PET-OMat-S (machine-learned potential) gives Ag2InSnSb2 [R3m, No. 160] (uniaxial [0001] strain of -0.75%) a lowest optical-branch frequency at the BZ center (negative for an imaginary mode) of 26.85 cm⁻¹.

r2SCAN predicts that crystalline MoTiC2 on amorphous HfO2 with 2 O/nm² between them (remark: a learned potential made the glass; this method failed its lab check) has an effective gate work function φm,eff of 5.257 eV.

r2SCAN predicts that Li5ReN4 [Pmmn, No. 59] (T/K = 300) has a κ_lat (a axis) of 9.1 W/(m·K), a lattice thermal conductivity along [010] of 7.8 W/(m·K) and a lattice thermal conductivity along the c axis of 8.4 W/(m·K).

PET-OMat-S (machine-learned potential) gives MoMgZn2 [P4/mmm, No. 123] a bulk modulus B0 of 87 GPa.

r2SCAN shifted to the HSE06 gap gives NaCa2C3H [P4/mbm, No. 127] a calculated onset energy in excess of the band gap Eg of 0.53 eV, a direct absorption onset at α = 10 μm⁻¹ of 2.99 eV, a 589 nm absorption coefficient due to k-conserving transitions of 0.00 per μm and a theoretical maximum power conversion efficiency of a 0.5 μm thick solar cell from direct absorption of 8.1 %.

r2SCAN+U gives Cs2USeBr5 [I4mm] an effective mass of electrons in the (001) plane of 4.4 mₑ.

TM predicts that Hf2IrSi2 [C2/m, No. 12] has a calculated band-gap energy of 0.00 eV.

r2SCAN with HSE06 band edges gives a substitutional C impurity at the O site in benitoite-type KMgP3O9 (Wyckoff 12l, (x, y, z) = (0.07, 0.41, 0.12), allowed chemical potentials minimizing the defect's ΔHf) a formation energy at the VBM for charge state +1 of 2.62 eV, a formation energy at the VBM for charge state 0 of 5.12 eV and a formation energy at the VBM for charge state -1 of 8.29 eV.

r2SCAN gives In2ZrBr2I4 [C2/m, No. 12] a me* of 1.17 mₑ.

r2SCAN+D3(BJ) gives Ca4BiTeSBr [I-4m2, No. 119] a highest Γ-point phonon frequency of the simulation cell of 225.1 cm⁻¹.

r2SCAN predicts that Mg3Ag2Ga3 [Cmcm, No. 63] has a perceptual lightness L* of 86, a CIELAB a* of 1, a CIELAB yellow-blue coordinate b* of -3 and a chroma (C*ab) of 3.

r2SCAN+rVV10 shifted to the HSE06 gap predicts that Rb2YAcS4 [P2/m, No. 10] has a long-wavelength limit of the optical refractive index n∞ of 2.10, an ion-clamped dielectric constant of 4.41, a RI at 589 nm of 2.19, a Δn (long-wavelength limit) of 0.089, a birefringence Δn at 589 nm of 0.111 and an Abbe no. of 16.

r2SCAN with HSE06 band edges gives a missing Rb atom in Rb2Cu2TiS4 [P4_2/mcm, No. 132] (at the defect's most favorable μ limit) (remark: further charges may be stable) an energy of defect formation with the Fermi level at the gap centre of -0.50 eV.

r2SCAN predicts that Fe3Ni4Ir [C2/m, No. 12] has a mean atoms-in-molecules (AIM) basin volume for Fe of 10.4 Å^3, a mean atoms-in-molecules (AIM) basin volume for Ni of 11.2 Å^3 and a mean atoms-in-molecules (AIM) basin volume for Ir of 16.8 Å^3.

r2SCAN gives ZrPtAl5 [P4/mmm, No. 123] a R(450 nm) of 46 %, a R(550 nm) of 48 %, a R(633 nm) of 54 % and a R(650 nm) of 54 %.

r2SCAN+rVV10 with HSE06 band edges gives WSeS on phosphorene a conduction band offset of WSeS with respect to phosphorene of -0.174 eV.

r2SCAN predicts that LaRh4Cu [P-6m2] has a (ρλ)_max (worst transport axis) of 16.6 ×10⁻¹⁶ Ω m².

r2SCAN gives Ba2Ag3In4Ga [P-4m2, No. 115] a Ba 5d projected DOS at the Fermi level (states/eV per Ba atom) of 0.65, an Ag 4d projected DOS at the Fermi level (states/eV per Ag atom) of 0.059, an In 5s projected DOS at the Fermi level (states/eV per In atom) of 0.047, an In 5p projected DOS at the Fermi level (states/eV per In atom) of 0.63, a Ga 4s projected DOS at the Fermi level (states/eV per Ga atom) of 0.053 and a Ga 4p projected DOS at the Fermi level (states/eV per Ga atom) of 0.32.

r2SCAN gives SrPd4SbAs2 [P4/mmm, No. 123] a free-carrier plasma energy without interband screening of 4.84 eV, a minimum unscreened plasma energy over polarizations of 4.41 eV, a lowest plasmon energy of 13.53 eV, a plasmonic quality factor −ε1/ε2 at 633 nm of 0.23, an opaque-surface solar absorptance α_sol of 43 % and a daylight transmission at 10 nm thickness of 40 %.

r2SCAN predicts that BaIrAl2 [Cmcm, No. 63] has a (1/ρ)(dρ/dT) at 300 K of 0.37 % per K, a resistivity ρ at T = 77 K of 5.0 micro-ohm cm, a ρ_wire (8 nm, 300 K, best of three axes) of 33 micro-ohm cm, a 300 K current-weighted mean free path of conduction electrons of 8.1 nm, a Drude lifetime τD at T = 300 K of 12 fs and a carrier thermal conductivity at 300 K according to the Wiedemann–Franz law of 25 W/(m·K).

r2SCAN+rVV10 predicts that SrCd2Sb2 [P-3m1] has an energy above the convex hull of 0.0 meV/atom, a cohesion energy of 2.68 eV/atom, a calculated density of 6.11 g/cm3 and a formation enthalpy with spin-orbit coupling of -0.637 eV/atom.

PBE0 predicts that BaLa2F8 [C2/m, No. 12] has a magnetic moment per atom of 0.00 μB/atom.

r2SCAN gives La3CuAl3Ge2 [P-62m, No. 189] a single-crystal elastic constant C11 of 80.9 GPa, a single-crystal elastic constant C12 of 64.8 GPa, a single-crystal elastic constant C13 of 55.8 GPa, a single-crystal elastic constant C33 of 143 GPa and a single-crystal elastic constant C44 of 71.0 GPa.

r2SCAN+rVV10 gives Pt2RhTe6 [C2/m, No. 12] a Rh-site Vzz of 3.94 ×10²¹ V/m² and an electric field gradient asymmetry η at the rhodium nucleus of 0.25.

HSE06 predicts that K2NaIBr2 [Immm] has a mean nearest-neighbour (NN) distance of bromine for a coordination number of 6 of 3.267 angstrom.

r2SCAN gives Ba3AgGa [C2/m, No. 12] a shortest Ga–Ga distance of 2.61 angstrom, a shortest Ag–Ag distance of 2.99 angstrom, a shortest Ba–Ga bond length of 3.37 angstrom and a shortest Ba–Ag bond length of 3.41 angstrom.

r2SCAN with HSE06 band edges predicts that an Ag antisite on the Ga site in chalcopyrite AGSe (remark: further charges may be stable) has a (-1/-2) charge transition level above the VBM of 1.05 eV and a (-1/-2) charge transition level below the CBM of 0.35 eV.

PBEsol gives TlAl3P4 [P3m1, No. 156] a lowest optical-branch frequency at the BZ center (negative for an imaginary mode) of 45.05 cm⁻¹.

r2SCAN gives ZrPtSi3 [P2/m] a Zr-site Vzz of 1.93 ×10²¹ V/m², an electric field gradient asymmetry η at the zirconium nucleus of 0.67, a size of the Zr NMR quadrupolar coupling CQ of 8.19 MHz and a highest Zr NQR frequency of 2.29 MHz.

LDA predicts that BaIrPtO6 [P312, No. 149] has an electronic DOS in a window of about ±0.2 eV centered on the Fermi energy of 0.611 states/eV per atom, a near-EF spin polarization of -5.74 % and a largest single-site spin moment (m_max) of 0.754 μB.

r2SCAN50 predicts that silver thioarsenate [Pmn2_1, No. 31] has a calculated band-gap energy of 4.36 eV.

r2SCAN+DMFT at 600 K with a fixed double counting, paramagnetic gives YFeSi2 [Cmcm, No. 63] (double counting: fixed, bands: r2scan, kelvin: 600) a PM-state E_gap (DMFT) of 0.0 eV, a largest long-lived local moment of the paramagnet along a single axis from dynamical mean-field theory of 0.91 μB and a largest equal-time local moment along one axis in DMFT of 1.91 μB.